First-principles data

Formula  Space group  Case  Functional  Result
sanmartinite (WZnO₄)  -  Ru_{Zn}, substituted fraction x = 1/4  PBEsol+DMFT  largest lasting moment of a d shell in the paramagnet 0.026 μB; largest instantaneous moment of a d shell 1.026 μB
RhYTe  #216  (111)-plane biaxial strain: -1.6%  PBEsol+DMFT  largest lasting moment of a d shell in the paramagnet 0.000 μB; largest instantaneous moment of a d shell 1.096 μB
L10 AlMn  -  -  PBEsol+DMFT  largest lasting moment of a d shell in the paramagnet 2.502 μB; largest instantaneous moment of a d shell 2.928 μB
Nb₂Ta₂C₃  #12  -  PBEsol+DMFT  largest lasting moment of a d shell in the paramagnet 0.094 μB; largest instantaneous moment of a d shell 1.683 μB; mass enhancement of the quasiparticles 1.050
NiFeSr₂O₆  #225  neutral Ni_{Fe}, 40-site supercell  PBEsol+DMFT  largest lasting moment of a d shell in the paramagnet 3.175 μB; largest instantaneous moment of a d shell 3.403 μB
AuNi₂MgN  #123  -  PBEsol+DMFT  largest lasting moment of a d shell in the paramagnet 0.122 μB; largest instantaneous moment of a d shell 1.039 μB; mass enhancement of the quasiparticles 1.501
NbPt3Al2  P4/mmm  (101) surface, 5.5 Å film  PBEsol+DMFT  largest lasting moment of a d shell in the paramagnet 0.153 μB; largest instantaneous moment of a d shell 1.740 μB; mass enhancement of the quasiparticles 1.070
Ti4CrMoCo2  Pmma  2 + 2 superlattice  PBEsol+DMFT  largest lasting moment of a d shell in the paramagnet 0.775 μB; largest instantaneous moment of a d shell 2.149 μB; mass enhancement of the quasiparticles 1.427
PdNiMg₂O₆  #146  -  PBEsol+DMFT  largest lasting moment of a d shell in the paramagnet 0.000 μB; largest instantaneous moment of a d shell 1.172 μB
Al₂AgMn  #123  Fe_{Mn}, substituted fraction x = 1/8  PBEsol+DMFT  largest lasting moment of a d shell in the paramagnet 2.504 μB; largest instantaneous moment of a d shell 2.915 μB
NbTaC₂  #187  at 5 GPa  PBEsol+DMFT  largest lasting moment of a d shell in the paramagnet 0.095 μB; largest instantaneous moment of a d shell 1.654 μB; mass enhancement of the quasiparticles 1.028
Ga₂CoNb  #123  uniaxially strained by -3% along [100]  PBEsol+DMFT  largest lasting moment of a d shell in the paramagnet 0.301 μB; largest instantaneous moment of a d shell 1.706 μB; mass enhancement of the quasiparticles 1.507